formula & symmetry & system & method & remark & result \\
\hline
orthorhombic MnGdTlSe$_{3}$ & Cmcm & - & r²SCAN+rVV10 & - & electron mass (along c) 2.7 m_e; electron mass (along a) 4.5 m_e; electron mass (along b) 7.4 m_e \\
monoclinic Fe(NH$_{3}$)$_{2}$C$_{2}$O$_{4}$ & C2/c & - & r²SCAN+U+rVV10 & - & mean on site force constant (Fe) 174 N/m; mean on site force constant (C) 865 N/m; mean on site force constant (O) 416 N/m; mean on site force constant (N) 805 N/m; mean on site force constant (H) 269 N/m \\
tetragonal AlZnZr$_{4}$ & I422 & - & r2SCAN & - & interband ε2 (0.5 eV) 88; interband ε2 (0.75 eV) 67; interband ε2 (1 eV) 48; interband ε2 (1.25 eV) 39; interband ε2 (1.5 eV) 28; interband ε2 (2 eV) 26 \\
orthorhombic ordered CdS$_{0.75}$Se$_{0.25}$ & Pmm2 & - & DD-RSH-CAM & - & calculated band gap 2.30 eV \\
trigonal SrBaSeSO$_{8}$ & P3m1 & - & PBE0 & - & calculated band gap 6.98 eV \\
NiHf2S4 & Cm & electrons & HSE06 with spin–orbit coupling & - & Seebeck coefficient at 900 K (doping 1e+18 per cm³) -352 μV/K; Seebeck coefficient at 900 K (doping 1e+19 per cm³) -514 μV/K; Seebeck coefficient at 900 K (doping 1e+20 per cm³) -327 μV/K; Seebeck coefficient at 900 K (doping 1e+21 per cm³) -145 μV/K \\
monoclinic ZnPt$_{3}$Pd$_{6}$ & P2$_{1}$/m & - & r2SCAN & - & field gradient Vzz (Zn) -1.27 ×10²¹ V/m²; field gradient's asymmetry (Zn) 0.62; quadrupole coupling size (Zn) 3.75 MHz; highest NQR line (Zn) 1.06 MHz \\
pseudowollastonite-type strontium metasilicate & - & O vacancy ($\mathrm{V_{O}}$), 8f (0.22, 0.41, 0.38) & r²SCAN with HSE06 band edges & further charges may be stable & emission width at 300 K (electron capture at charge +1) 0.80 eV \\
SrZnSi & P-6m2 & on the lattice of LaZnSi & HISS & - & calculated band gap 0.00 eV \\
Fm-3m MgO(100) on R-3m LaCuO2(01-12) & - & - & r²SCAN+rVV10 & - & work of separation 0.848 J/m²; shortest distance across 2.07 Å; interface dipole 0.0897 eV \\
hexagonal Zn$_{3}$Pt$_{2}$IrY$_{3}$ & P$\bar{6}$2m & - & r2SCAN & - & states at the Fermi level per eV per atom of its element (Y 4d) 0.81; states at the Fermi level per eV per atom of its element (Ir 5d) 0.34; states at the Fermi level per eV per atom of its element (Pt 5d) 0.14; states at the Fermi level per eV per atom of its element (Zn 3d) 0.007 \\
hexagonal CrMg$_{3}$N$_{3}$ & P6$_{3}$/mmc & - & r²SCAN shifted to the HSE06 gap & - & refractive index at long wavelengths 2.87; electronic permittivity 8.26; birefringence at long wavelengths 1.022; birefringence at 589 nm 4.264; onset of direct absorption at 1 per μm 1.64 eV \\